compound; symmetry; system; theory; remark; result
sinoite (disilicon dinitride oxide); -; point defect B_Si; DD-RSH-CAM; further charges may be stable; free-to-bound emission linewidth at 300 K (electron capture in charge state 0) 0.85 eV
scheelite-type SrMoO4; I41/a; Cl on O's site; r²SCAN with HSE06 band edges; -; FWHM at 300 K of the luminescence from hole capture by a centre of charge 0 0.65 eV
SrGa2Si2O8; P21/c; Li on Sr's site; r²SCAN with HSE06 band edges; further charges may be stable; free-to-bound emission linewidth at 300 K (electron capture in charge state 0) 0.78 eV
BaSiN2; Cmce; O on N's site, site 8f at 0 0.1 0.42; r²SCAN with HSE06 band edges; -; FWHM at 300 K of the luminescence from hole capture by a centre of charge -1 0.64 eV